Simulation summary

Mn$_2$ZrGe$_4$O$_{12}$ (P4/nbm, #125) by r2SCAN+U -> VB1–VB2 splitting in the spin channel of the VBM 0.00 eV
Li$_2$MnZrS$_4$ (P2/m, #10) by r²SCAN -> VB1–VB2 splitting in the spin channel of the VBM 0.53 eV
Tl$_2$VBr$_4$F$_2$ (I4/mmm, #139) by r2SCAN+U+rVV10 -> VB1–VB2 splitting in the spin channel of the VBM 0.09 eV
Sr$_3$Co$_2$NbO$_9$ (C2, #5) by r2SCAN+U -> VB1–VB2 splitting in the spin channel of the VBM 0.36 eV
MgCoSi$_2$O$_6$ (Pbca, #61) by r2SCAN+U -> VB1–VB2 splitting in the spin channel of the VBM 0.00 eV
Cu$_2$CdO$_3$ (Pmmn, #59) by r²SCAN -> VB1–VB2 splitting in the spin channel of the VBM 0.00 eV
Rb$_2$NaNpCl$_6$ (P2$_1$/c, #14) by r2SCAN+rVV10 -> VB1–VB2 splitting in the spin channel of the VBM 0.00 eV
CsKWF$_6$ (P-31c, #163) by r2SCAN+U -> VB1–VB2 splitting in the spin channel of the VBM 0.00 eV
Sr$_2$MnMoO$_6$ (P1, #1) by r2SCAN+U -> VB1–VB2 splitting in the spin channel of the VBM 0.43 eV
K2PbNp3S8 (R3m) by r2SCAN+rVV10 -> VB1–VB2 splitting in the spin channel of the VBM 0.01 eV
YUS$_4$ (C2/m, #12) by r2SCAN+rVV10 -> VB1–VB2 splitting in the spin channel of the VBM 0.21 eV
AgCu2MgO2(SeO4)2 (P1) by r²SCAN -> VB1–VB2 splitting in the spin channel of the VBM 0.07 eV
C$_{16}$H$_{12}$Mn$_3$N$_2$O$_{16}$ (P-1, #2) by r2SCAN+rVV10 -> VB1–VB2 splitting in the spin channel of the VBM 0.22 eV
RbTl2MoBr8 (P2/m) by r2SCAN+U+rVV10 -> VB1–VB2 splitting in the spin channel of the VBM 0.32 eV
Ba2GdCu5S6 (C2/m) by r²SCAN -> VB1–VB2 splitting in the spin channel of the VBM 0.07 eV
PaTiO4 (P2/c) by r²SCAN -> VB1–VB2 splitting in the spin channel of the VBM 0.00 eV
C$_{22}$H$_{28}$MnN$_6$O$_{10}$S$_2$ (P-1, #2) by r2SCAN+rVV10 -> VB1–VB2 splitting in the spin channel of the VBM 0.36 eV, separation of the valence-band edges of the two spin channels 1.60 eV
K$_3$MnCl$_5$ (I4/mcm, #140) by r2SCAN+U+rVV10 -> VB1–VB2 splitting in the spin channel of the VBM 0.00 eV
RbGdW2O8 (C2/c) by r²SCAN -> VB1–VB2 splitting in the spin channel of the VBM 0.01 eV
Ba3V2O7 (I4/mmm) by r2SCAN+U -> VB1–VB2 splitting in the spin channel of the VBM 0.01 eV
Ba$_3$MnS$_5$ (I4/mcm, #140) by r2SCAN+rVV10 -> VB1–VB2 splitting in the spin channel of the VBM 0.26 eV
NH$_4$Co(HCO$_2$)Cl$_2$ (C2/c, #15) by r2SCAN+U+rVV10 -> VB1–VB2 splitting in the spin channel of the VBM 0.03 eV
Ba$_3$NiOs$_2$O$_9$ (P-3m1, #164) by r2SCAN+U -> VB1–VB2 splitting in the spin channel of the VBM 0.00 eV
LaCrTeO$_6$ (P-31c, #163) by r2SCAN+U -> VB1–VB2 splitting in the spin channel of the VBM 0.00 eV